When Cu5RuO4 (Pmmm) is calculated with r²SCAN, the volume of the conventional unit cell is 160.0 Å³, the number of formula units Z is 1 and the volume per atom is 16.00 Å³.
We ran r2SCAN+rVV10 on SnS (Cmc21) and found that its volume of the conventional unit cell is 197.4 Å³ and its number of atoms in the cell is 8.
When Mg2Ba3As4 (C2/m) is calculated with PET-OMat-S (machine-learned potential), the volume of the conventional unit cell (Z = 2) is 546.3 Å³.
When Pt2Tl (P6/mmm) is calculated with GGA-PBEsol, the volume of the conventional unit cell (Z = 2) is 122.3 Å³ and the volume per atom is 20.38 Å³.
When Mg2Si (P4/nmm) is calculated with vdW-DF3-opt1, the volume of the conventional unit cell (Z = 2) is 119.0 Å³.
When YAgCoF6 (P321) is calculated with PBE+U, the volume of the conventional unit cell is 409.3 Å³ and the number of formula units Z is 3.
When Sb2SiO5 (Cmc21) is calculated with r2SCANh, the volume of the conventional unit cell is 437.4 Å³ and the number of atoms in the cell is 32.
When face-centered cubic Sn is calculated with PET-OMat-S (machine-learned potential), the volume of the conventional unit cell is 112.0 Å³, the number of atoms in the cell is 4 and the volume per atom is 28.00 Å³.
When LaMn3Cr4O12 (Im-3) is calculated with r2SCAN+U, the volume of the conventional unit cell (40 atoms) is 406.8 Å³.
When ordered MgS0.5Se0.5 (P-4m2) is calculated with GGA-PBEsol, the volume of the conventional unit cell is 97.08 Å³ and the number of atoms in the cell is 4.
When Co3Th (Cmcm) is calculated with r²SCAN, the volume of the conventional unit cell is 258.1 Å³ and the number of atoms in the cell is 16.
When GaZn5Rh2 (Pbam) is calculated with r²SCAN, the volume of the conventional unit cell is 218.1 Å³ and the number of atoms in the cell is 16.